Within HSE06+SOC, RuSbP in Pmn2_1 is found to have a relaxation-time-normalized electrical conductivity of the undoped crystal at room temperature of 1.5e-05 ×10¹⁸ per Ω m s, a relaxation-time-normalized electrical conductivity of the undoped crystal at 600 K of 0.017 ×10¹⁸ per Ω m s and a relaxation-time-normalized electrical conductivity of the undoped crystal at 900 K of 0.24 ×10¹⁸ per Ω m s.
InVTe3 in P2_1/m was studied in r2SCAN+rVV10, where its ΔH_f equals -0.43 eV/atom.
Within r²SCAN, PbCuF5 in C2/c is found to have an E above hull of 55 meV per atom, a cohesive energy (E_coh) of 3.64 eV/atom, a density of 5.65 g/cm3 and a heat of formation with spin-orbit effects included of -1.997 eV/atom.
Within r²SCAN, Sc3CoGa3Ge2 in P-62m (+0.75% uniaxial strain along [1-100]) is found to have an a-axis lattice constant of 6.665 angstrom, a unit-cell edge length c of 3.931 angstrom, a density of 6.048 g/cm3, an average nearest-neighbor distance of 2.572 angstrom, a shortest Sc–X distance (X in the first shell) of 2.637 angstrom and a first-shell Sc bond distance (max.) of 3.152 angstrom.
Within r2SCAN+SOC, Ag2GeSiTe4 in Fmm2 (remark: The undoped crystal's own electrons and holes change the coefficient by 10 μV/K or more up to 10¹⁸ per cm³ at 300 K, up to 10¹⁹ at 600 K and up to 10²⁰ at 900 K, and the second set's often at heavier doping and lower temperature too. Those values, of which some even have their sign reversed, hang on the gap, and on giving electrons and holes the same relaxation time. r2SCAN usually makes a gap too narrow. HSE06 gives these bands a gap of 0.41 eV) is found to have an undoped c-axis Seebeck coefficient at room temperature of -19 uV/K, an undoped c-axis Seebeck coefficient at 600 K of -12 uV/K and an undoped c-axis Seebeck coefficient at 900 K of -17 uV/K.
Within SevenNet-l3i5 (machine-learned potential), BaSnF6 in R-3m (on the lattice of BaIrF6) (remark: without LO-TO splitting) is found to have a highest Γ-point phonon frequency of 550 cm^-1.
Ta2NiRh in Pmm2 (3 + 3 superlattice) was studied in GGA-PBEsol, where its mean atomic volume equals 14.7 Å³ per atom.
Within r²SCAN, the 119Sn Mössbauer spectrum of Ba3Rh2Sn3 in Cmcm is found to have a mean isomer shift δ with respect to CaSnO3 or SnO2 of 1.96 mm/s.
Within r2SCAN+rVV10, Tl4YAc3Te8 in R-3m is found to have a distance between the nearest yttrium and tellurium atoms of 3.15 angstrom, a distance between the nearest actinium and tellurium atoms of 3.30 angstrom and a distance between the nearest thallium and tellurium atoms of 3.44 angstrom.
Within r²SCAN, a dilute Ba-on-Ta substitution in TaN in P-62m (remark: with a chemical potential of -1.69 eV for the replaced atom) is found to have a dissolution energy from the elemental solute of 3.81 eV.
C10H12Nd2O14 in P-1 was studied in r2SCAN and r2SCAN+rVV10, where its clamped-ion dielectric permittivity ε(∞) equals 2.71, its ε_ion equals 2.36, its refractive index equals 1.65, its n_max − n_min equals 0.077, its sub-bandgap reflectance equals 0.060 and its electronic polarizability equals 32.0 Å³ per formula unit.
rocksalt CoO was studied in r2SCAN0, where its ΔH_f equals -1.81 eV/atom. Experiment gives it a formation enthalpy of -237.9 kJ/mol (cubic, 298.15 K).